1. Sc6Rh2Al (Immm): r2SCAN meta-GGA absorption cross section per unit volume of a small sphere in water from 400 to 700 nm 18 μm²/μm³, absorption cross section per unit volume of a small sphere in water from 700 to 1350 nm 4.9 μm²/μm³
2. WSeTe/MoSeTe vdW heterojunction: r2SCAN+rVV10 with HSE06 band edges (remark: this method failed a lab check: barrier for holes) hole barrier from MoSeTe into WSeTe -0.318 eV
3. BaCa₂OP₂Sr (I4mm, No. 107), [001] axis strained uniaxially by -1%: HSE06 hybrid DFT computed bandgap energy 1.47 eV
4. intermetallic W₂Co₃Rh₃ (Pm, No. 6): r2SCAN meta-GGA DOS at the Fermi level (SOC included) 0.56 per eV per atom, cohesive energy with SOC 5.69 eV/atom
5. Cr2FeP3 (P21/c), (100) surface: r2SCAN meta-GGA work function φ 4.93 eV
6. Ba₂BiF₂ (barium bismuth fluoride) (I4/mmm, No. 139), (103) face: r2SCAN meta-GGA surface energy σ 0.45 J m⁻²
7. CoCrO4 (Cmcm), at 600 K: r2SCAN+U median mean free path of heat carriers 13 nm, median heat-carrier speed 3.1 km/s, median lifetime of heat-carrying phonons 3.9 ps
8. Mg16Hf15TiN32 (P-4m2), (100) surface: r2SCAN meta-GGA surface energy σ 1.37 J m⁻²
9. η′-Cu₆Sn₅(110)/rock-salt lithium hydride (100) Schottky contact: r2SCAN+rVV10 with HSE06 band edges (remark: this method failed a lab check: a barrier's change between two metals on one substrate) Schottky barrier to the conduction band 2.13 eV, Schottky barrier to the valence band 1.83 eV
10. Zn₃MnTe₄ (zinc manganese telluride) (P4̄3m, No. 215), 600 K: r2SCAN+rVV10 phonon frequency at which cumulative κ_lat reaches 50% of the total 28 cm-1, phonon frequency at which cumulative κ_lat reaches 90% of the total 73 cm-1
11. half-Heusler CoSnTa (F4̄3m, No. 216): r2SCAN shifted to the HSE06 gap direct absorption coefficient at 589 nm 8.6 per μm, ideal solar cell efficiency for a 0.5 μm thick absorber with direct absorption only 16.8 %
12. intermetallic TaNb₃Ga₂ (Amm2, No. 38): PET-OMAD-S (machine-learned potential) transverse wave speed cT in a polycrystalline solid 2.407 km/s, θD from the mean sound velocity 313.9 K
13. Ta₂FeRu₅B₂ (tantalum iron ruthenium boride) (P4/mbm, No. 127): r2SCAN meta-GGA elastic stiffness C11 481 GPa, elastic stiffness C12 208 GPa, elastic stiffness C13 183 GPa, elastic stiffness C33 501 GPa, elastic stiffness C44 161 GPa, elastic stiffness C66 165 GPa
14. Sc3Ta2WC6 (C2/m): r2SCAN meta-GGA elastic stiffness C44 198 GPa, elastic stiffness C55 197 GPa, elastic stiffness C66 202 GPa, elastic stiffness C15 -17.9 GPa, elastic stiffness C25 18.1 GPa, elastic stiffness C35 0.0 GPa
15. As₂Hf₃Mo₃P (P6̄2m, No. 189): r2SCAN meta-GGA Vzz at the Hf nucleus 13.6 ×10²¹ V/m², Hf quadrupolar asymmetry parameter ηQ 0.76, unsigned quadrupole coupling constant (QCC) of Hf 1110 MHz, max. NQR freq. (Hf) 223 MHz, Vzz at the Mo nucleus 3.58 ×10²¹ V/m², Mo quadrupolar asymmetry parameter ηQ 0.51
16. Ca₂AlGe (calcium aluminum germanide) (Amm2, No. 38): r2SCAN meta-GGA Vzz at the Al nucleus -1.12 ×10²¹ V/m², Al quadrupolar asymmetry parameter ηQ 0.33, unsigned quadrupole coupling constant (QCC) of Al 3.96 MHz, max. NQR freq. (Al) 1.16 MHz, Vzz at the Ge nucleus -1.32 ×10²¹ V/m², Ge quadrupolar asymmetry parameter ηQ 0.83
17. AgCl₄Cs₂I (Imma, No. 74): r2SCAN+rVV10 Vzz at the Ag nucleus -18.2 ×10²¹ V/m², Ag quadrupolar asymmetry parameter ηQ 0.22, Vzz at the I nucleus 192 ×10²¹ V/m², I quadrupolar asymmetry parameter ηQ 0.01, unsigned quadrupole coupling constant (QCC) of I 3200 MHz, max. NQR freq. (I) 960 MHz
18. Cr2GeC MAX phase (P63/mmc): DFT-LDA Cr spin moment 0.00 μB
19. MgHgTe₂ (magnesium mercury telluride) (P3m1, No. 156), at 3 GPa: DFT (PBEsol) volume per atom 31.8 Å3/atom
20. BaSrAs₃ (barium strontium arsenide) (Cmmm, No. 65): r2SCAN+rVV10 volume per atom 28.5 Å3/atom
21. Ag₂I₆Te (R3̄, No. 148): rVV10 compression modulus 21 GPa
22. As₃Ga₂In₄N₃ (P3m1, No. 156): HSE06 hybrid DFT computed bandgap energy 0.00 eV
23. intermetallic BaIn₄ (I4/mmm, No. 139): r2SCAN meta-GGA formation energy from the elements -0.51 eV/atom
24. Na₃RhH₆ (sodium rhodium hydride) (Pnma, No. 62): r2SCAN meta-GGA (remark: without LO-TO splitting) ω_max(Γ) 2006 cm-1
25. cobalt phosphosulfide (CoPS) (Pbca, No. 61), 600 K: r2SCAN meta-GGA phonon frequency below which 50% of the heat is carried for a grain size of 100 nm 158 cm-1, phonon frequency below which 90% of the heat is carried for a grain size of 100 nm 266 cm-1
26. Sn2Pb2SSeTe2 (R3m), 2 + 2 superlattice: r2SCAN meta-GGA computed bandgap energy 0.47 eV
27. Mg₂MnHfO₆ (magnesium manganese hafnium oxide) (R3, No. 146): r2SCAN+U net magnetic moment μ 0.30 μ_B/atom
28. intermetallic Mg₂NbPd₈ (C2/m, No. 12): r2SCAN meta-GGA average Mg Bader charge 1.59 e, average Nb Bader charge 1.54 e, average Pd Bader charge -0.59 e
29. intermetallic PdNiInSn (P4mm, No. 99): r2SCAN meta-GGA volume per atom 17.7 Å3/atom
30. intermetallic LiY₃Al₂ (P3̄m1, No. 164): r2SCAN meta-GGA net magnetic moment μ 0.00 μ_B/atom
31. interface between a-Be₀.₇In₀.₃O₁.₁₅ and silicon: r2SCAN meta-GGA (remark: a learned potential made the glass; this method failed its lab check) gate dielectric density 4.418 g/cm3, high-frequency dielectric constant of the insulator 3.315
32. intermetallic WCu₆Sn (P4/mmm, No. 123): DFT (PBEsol) min. optical phonon freq. at Γ (imag. as negative) 10.93 cm-1